First-principles data

## Al2B2N3As (R3m)
PET-OMAD-S (machine-learned potential) results
average volume per atom: 10.2 Å³ per atom